First-principles data

DFT-r2SCAN gives antiperovskite SrPt3P an ε″ (interband, 3 eV) of 11 and an ε″ (interband, 5 eV) of 5.1. PET-OMat-S (machine-learned potential) predicts that La2SiO5 [C2/c] (ε_biax = +3% in the (001) plane) has an E_strained − E_unstrained of 13.94 meV/atom and an average of the two in-plane principal stresses (tension taken as positive) of 4.468 GPa. DFT-r2SCAN predicts that Hf3IrN [Cmcm] has a cell volume per atom of 16.2 A^3/atom. DFT-r2SCAN gives HfPd6Cu5 [Cmmm] a lightness in the CIE L*a*b* color space of 80, an a* value of 2, a CIE b* of -2 and a CIELAB chroma C* of 3.